First-principles data

We ran r²SCAN + spin-orbit coupling on KInAs (space group C2/m) and found that its r2SCAN band gap with spin-orbit coupling is 0.71 eV.

We ran PET-OMat-S (machine-learned potential) on SrPtCuZn (space group R3m) (+0.8% uniaxial strain along [1-100]) and found that its min. optical phonon freq. at Γ (imag. as negative) is 65.40 cm⁻¹.

We ran r²SCAN+U+rVV10 on CrF₅ (space group P2₁2₁2₁) and found that its hull distance is 9 meV/atom and its density ρ is 3.01 g/cm3.

When quartz-type BPO4 (space group P3121) is calculated with DFT-HSE06, the computed direct gap E_g^dir is 9.47 eV, the density ρ is 3.02 g/cm3 and the energy above the lowest-energy combination of other phases is 38 meV/atom. Experiment gives BPO4 (P3121) a density of 3.069 g/cm³ (high-pressure trigonal, quartz form, X-ray density).

When BaMgZnO₃ (space group Cmcm) is calculated with DFT-r2SCAN, the energy separation ΔE to the next valence band is 0.05 eV.

When CrRuPt2 (space group P4/mmm) is calculated with DFT-r2SCAN, the interband imaginary permittivity ε″ at 3 eV is 25 and the interband imaginary permittivity ε″ at 5 eV is 6.3.

When Y₂NiAuAl₆ (space group P4mm) is calculated with DFT-r2SCAN, the absorption cross section per unit volume of a small sphere in water from 400 to 700 nm is 14 μm²/μm³ and the absorption cross section per unit volume of a small sphere in water from 700 to 1350 nm is 5.2 μm²/μm³.

We ran DFT-r2SCAN on NaCu2NbS4 (space group Ama2) and found that its hull distance is 24 meV/atom, its crystal binding energy relative to isolated atoms is 4.28 eV per atom and its density ρ is 3.22 g/cm3.

When Sn₄SbTeSe₂ (space group P2/m) is calculated with r²SCAN+rVV10, the partial DOS of Sn 5s states at E_F per eV and Sn atom is 0.17, the partial DOS of Sn 5p states at E_F per eV and Sn atom is 0.19, the partial DOS of Sb 5s states at E_F per eV and Sb atom is 0.020, the partial DOS of Sb 5p states at E_F per eV and Sb atom is 0.57, the partial DOS of Te 5s states at E_F per eV and Te atom is 0.013 and the partial DOS of Te 5p states at E_F per eV and Te atom is 0.20.

We ran DFT-r2SCAN on a Ga contact to Si(110) and found that its γ_int is 0.810 J/m².

When Zr₆Si₂Al (space group P6̄2m) is calculated with PET-OMAD-S (machine-learned potential), the formation enthalpy is -0.57 eV per atom.

We ran DFT-r2SCAN on PdGa₂ (space group Fm3̄m) and found that its modulus of rigidity is 19 GPa and its modulus of elasticity is 55 GPa.

When Co₃RhPt₁₂ (space group P4/mmm) is calculated with DFT-r2SCAN, the V/N is 14.6 A^3/atom.

We ran DFT-r2SCAN on LiFeAlH₆ (space group P6₃) and found that its density ρ is 2.28 g/cm3, its energy above the lowest-energy combination of other phases is -42 meV/atom and its crystal binding energy relative to isolated atoms is 2.88 eV per atom.

We ran r²SCAN+rVV10 on C₂₆H₃₂CaN₂O₁₄P₂ (space group P1̄) and found that its formation enthalpy is -0.61 eV per atom.

We ran DFT-r2SCAN on La₂Si₂O₇ (space group P1) and found that its frequency of the highest polar LO mode is 1060 cm⁻¹.

We ran DFT-r2SCAN on a SrPdSn₃(112) slab (space group I4mm) (top layer Pd, then SrSn₂) and found that its work function Φ is 3.83 eV.

When MgZr₂Ir₃ (space group P4/mmm) is calculated with DFT-r2SCAN, the Zr–Ir nearest-neighbor distance is 2.76 angstrom and the Mg–Ir nearest-neighbor distance is 2.78 angstrom.

We ran r²SCAN+rVV10 on BaSrZnP₂ (space group Cmc2₁) (for T = 600 K) and found that its phonon thermal conductivity in the a direction inside one 100 nm grain is 1.0 W/mK, its intragranular κ_lat along the b axis (grain size 100 nm) is 0.54 W/mK and its single-grain lattice thermal conductivity κ_l (c axis, 100 nm grain) is 0.69 W/mK.

We ran r²SCAN+rVV10, against HSE06's band edges on Pt on In's site in β-InSe (space group P63/mmc) and found that its energy of the defect's acceptor level (E_VBM = 0) is 0.70 eV, its deepest defect level measured from the nearest band edge is 0.50 eV, its defect-related photoluminescence (PL) peak energy is 0.39 eV and its classical carrier capture barrier ΔE_b is 0.12 eV.

When FrLiCdTe₂ (space group I4̄m2) is calculated with r²SCAN+rVV10, the Cd–Te nearest-neighbor distance is 2.86 angstrom, the Li–Te nearest-neighbor distance is 2.86 angstrom and the Fr–Te nearest-neighbor distance is 4.00 angstrom.

When Ag₂AlBS₄ (space group I4̄) is calculated with DFT-PBEsol, the min. optical phonon freq. at Γ (imag. as negative) is 35.18 cm⁻¹, the average high-frequency dielectric constant is 7.043, the isotropically averaged refractive index n(λ → ∞) is 2.654 and the optical anisotropy Δn (n_e − n_o) is -0.102.

We ran DFT-r2SCAN on LaGe2 (space group Cmmm) and found that its Ge–Ge nearest-neighbor distance is 2.51 angstrom and its La–Ge nearest-neighbor distance is 3.26 angstrom.

When Sc₃AlO₆ (space group R3̄) is calculated with TM, the V/N is 11.1 A^3/atom.

When Y6AgAu3In2 (space group I4mm) is calculated with SevenNet-0 (machine-learned potential), the polycrystalline transverse sound velocity is 1.260 km/s and the Debye temperature (elastic) is 145.6 K.

We ran r²SCAN+rVV10 on BaPtBiAs (space group Cmcm) and found that its average Bader volume per Ba atom is 26.9 Å³, its average Bader volume per Pt atom is 26.2 Å³, its average Bader volume per Bi atom is 25.4 Å³ and its average Bader volume per As atom is 27.4 Å³.

When Ba₂Co₁₂Si₇ (space group P6̄) is calculated with DFT-r2SCAN, the saturation magnetization is 0.32 T and the P(E_F) is 10 %.

When GdAuAl₄Ge₂ (space group R3̄m) is calculated with PBEsol+SOC, the net spin moment is 0.87 μ_B/atom.

When TiNb₂Al₂ (space group P4/mbm) (at the lattice parameters of TiMo₂Al₂) is calculated with DFT-PBEsol, the DOS within ~0.2 eV of E_F is 0.713 states/eV per atom.

We ran DFT-r2SCAN on SrRhTeO₆ (space group P3̄1c) and found that its elastic constant C11 is 224 GPa, its elastic constant C12 is 113 GPa, its elastic constant C13 is 59.6 GPa, its elastic constant C33 is 112 GPa, its elastic constant C44 is 42.2 GPa and its elastic constant C15 is 15.2 GPa.

When CuAlSeS (space group I2₁2₁2₁) is calculated with r²SCAN's bands fitted to HSE06's (with spin-orbit coupling), the electronic band gap used (HSE06 hybrid functional, spin-orbit effects included) is 2.62 eV.

When SnO₂-doped In₂O₃ glass (9.5 mol% SnO₂) is calculated with r²SCAN+rVV10 (remark: a learned potential made the glass), the density ρ is 6.89 g/cm3.